DFT results

DFT-r2SCAN gives AlLa2P3 [C2/c, monoclinic] a cell volume of 1172 Å³ and a number of formula units Z of 8.
WC predicts that sulvanite-type VCu3Te4 [P-43m, cubic] has a unit cell volume (Z = 1) of 193.8 Å³ and a volume per atom of 24.23 Å³.
DFT-PBEsol predicts that In2O [Pn-3m, cubic] has a unit cell volume (Z = 2) of 124.8 Å³.
DFT-r2SCAN gives Hf7B10N2 [R-3m] a volume of the conventional unit cell (hexagonal axes) of 584.2 Å³ and a number of formula units Z of 3.
PBE+U gives FeCu5F8 [R-3m, rhombohedral] a unit cell volume (hexagonal axes, 42 atoms) of 590.9 Å³.
DFT-PBEsol gives V3CN2 [Immm, orthorhombic] a conventional cell volume of 102.7 Å³, a number of atoms in the cell of 12 and a volume per atom of 8.556 Å³.
DFT-PBEsol predicts that Sn2OsCoNb2 [I-42d, tetragonal] has a volume of the conventional unit cell of 444.2 Å³ and a number of formula units Z of 4.
PET-OMATPES (a learned potential that was trained on r2SCAN), at its own relaxed structure and not DFT's predicts that zinc-blende BeS [F-43m] has a cell volume (8 atoms) of 115.4 Å³ and a volume per atom of 14.43 Å³.
PET-OMat-S (machine-learned potential) gives WB2 [R-3m] a unit-cell volume (hexagonal axes) of 166.1 Å³ and a number of atoms in the cell of 18.
DFT-r2SCAN gives ordered Cs0.75Rb0.25GaH [Pm, monoclinic] a volume of the unit cell (12 atoms) of 418.0 Å³.
DFT-r2SCAN predicts that SnGeO4 [Cmmm, orthorhombic] has a cell volume of 128.6 Å³ and a number of formula units Z of 2.
HSE06+D3 gives hcp Ar [P63/mmc, hexagonal] a unit-cell volume of 84.90 Å³, a number of atoms in the cell of 2 and a volume per atom of 42.45 Å³.
LAK predicts that Sb3O4Br [P4/mmm, tetragonal] has a cell volume V of 139.2 Å³ and a number of formula units Z of 1.
PET-MAD-S 1.6 (machine-learned potential) predicts that AlGa2AsSe3 [Cm, monoclinic] has a volume of the unit cell (14 atoms) of 344.9 Å³.
DFT-r2SCAN gives Mo5W2Zr [I4/mmm, tetragonal] a cell volume V of 260.4 Å³ and a number of formula units Z of 2.
DFT-r2SCAN predicts that In12PtY4 [Im-3m, cubic] has a unit cell volume (34 atoms) of 819.4 Å³.